tetragonal BaTiO3 (P4mm, #99); DFT (r2SCAN); net magnetic moment: 0.00 μB/atom
V3MoMn4 (Pmmm, #47); DFT (r2SCAN); plasma frequency: 4.27 eV; rms Fermi velocity: 3.56 ×10⁵ m/s; resistivity times mean free path: 10.7 ×10⁻¹⁶ Ω m²; lowest plasma frequency: 3.92 eV; highest plasma frequency: 4.47 eV; resistivity times mean free path along best axis: 9.73 ×10⁻¹⁶ Ω m²
CaLaAgTeSe2 (Cmcm, #63); r2SCAN+rVV10; mean electron effective mass: 0.91 m_e
AuH3SBr3 (Pc); hybrid DFT (HSE06); computed band gap with spin-orbit coupling: 0.00 eV
SrCaMnSe3 (Cmcm); r2SCAN+rVV10; energy above hull: 58 meV/atom; cohesive energy: 4.45 eV/atom; density: 4.45 g/cm³
VCuSn2 (P4/mmm, #123); hybrid DFT (HSE06) (remark: not the ground state; doubtful); computed band gap: 0.00 eV
BiAuSeS (R3m, #160); r2SCAN+rVV10 shifted to the HSE06 gap; computed onset above band gap: 0.82 eV; onset of direct absorption at 10 per μm: 2.65 eV; direct absorption at 589 nm: 0.00 per μm; efficiency of an ideal solar cell 0.5 μm thick by direct absorption: 10.4 %
Zr5Ge3–GaN (000-1) interface; r2SCAN with HSE06 band edges (remark: this method failed its lab check); electron barrier: 0.80 eV; hole barrier: 2.36 eV
ScAsTe (P4/nmm); DFT (r2SCAN); lowest optical phonon at the zone centre (negative if imaginary): 70.73 cm⁻¹
BeZn2SeTeS (Cm, #8); r2SCAN+SOC (remark: doubtful: it includes the strain energy of another functional's geometry); formation energy: -0.75 eV/atom
Ta5GaP2 (I4/mcm, #140); DFT (r2SCAN); states at the Fermi level per eV per atom of its element (Ta 5d): 0.57; states at the Fermi level per eV per atom of its element (Ga 4s): 0.006; states at the Fermi level per eV per atom of its element (Ga 4p): 0.079; states at the Fermi level per eV per atom of its element (P 3p): 0.11
Y7HfPd8Bi8 (F-43m), (310) surface; DFT (r2SCAN); surface energy: 1.11 J/m2